| formula | space group | case | functional | result |
|---|---|---|---|---|
| Li2MgTiO4 | I-4m2 | (100) surface, 4.0 Å film | r2SCAN | surface energy 0.73 J/m2 |
| Ba5ZnI4 | I4/m, #87 | - | r2SCAN+rVV10 | net moment 0.00 μB/atom |
| VMoTe4 | P-6m2, #187 | - | r2SCAN+rVV10 | field gradient Vzz (V) -4.90 ×10²¹ V/m²; field gradient's asymmetry (V) 0.00; quadrupole coupling size (V) 6.16 MHz; highest NQR line (V) 1.32 MHz; field gradient Vzz (Mo) -7.61 ×10²¹ V/m²; field gradient's asymmetry (Mo) 0.00 |
| CaY3O2N2 | P4/mmm, #123 | compare: mixture | LDA | volume in LDA 13.49 Å³ per atom; formation energy in LDA -2.706 eV per atom |
| TiNbCo4 | C2/m, #12 | neutral vacant niobium site, 36 atoms/cell | r2SCAN | density of states within about 0.4 eV of the Fermi level 1.311 states/eV per atom |
| Cu2HgSiSe4 | I-42m, #121 | - | PET-OMAD-S (machine-learned potential) | lowest optical phonon at the zone centre (negative if imaginary) 33.70 cm⁻¹ |
| C10H12CdN4O4 | P-1, #2 | - | r2SCAN+rVV10 | shear modulus 9.0 GPa; Young's modulus 23.0 GPa; Poisson ratio 0.28; density 1.93 g/cm³; hydrostatic bulk modulus 12.7 GPa; universal anisotropy index 6.6 |
| RuW2C2N | Amm2, #38 | - | PBEsol | volume 10.0 Å³/atom |
| ZrTa2C3 | Immm, #71 | - | r2SCAN | bulk modulus 302 GPa |
| Hf3TiIr4 | Imm2, #44 | - | MACE-MPA-0 (machine-learned potential) | lowest optical phonon at the zone centre (negative if imaginary) 20.67 cm⁻¹ |
| HgZnSe2 | P3m1 | - | MS2 | calculated band gap 0.00 eV |
| KCuSeBr6 | C2, #5 | - | HSE06 | calculated band gap 1.88 eV |
| CaGdAl3O7 | P21, #4 | - | r2SCAN | electrons per atom (filled shells, Gd 5d) 1.1; band centre from the valence band top (filled shells, Gd 5d) -2.18 eV; electrons per atom (filled shells, Gd 4f) 7.1; band centre from the valence band top (filled shells, Gd 4f) -2.20 eV; electrons per atom (filled shells, Al 3p) 0.7; band centre from the valence band top (filled shells, Al 3p) -2.92 eV |
| BaSr4Ir | C2/m | 193Ir Mössbauer spectrum | r2SCAN | isomer shift against Ir metal (Ir) 2.12 mm/s |
| KFe2Se3 | Cmcm, #63 | - | r2SCAN and HSE06 | highest polar longitudinal frequency 314 cm-1 |
| TaFePd6 | P4/mmm, #123 | - | r2SCAN | states at the Fermi level per eV per atom of its element (Ta 5d) 0.33; states at the Fermi level per eV per atom of its element (Fe 3d) 1.71; states at the Fermi level per eV per atom of its element (Pd 4d) 0.087 |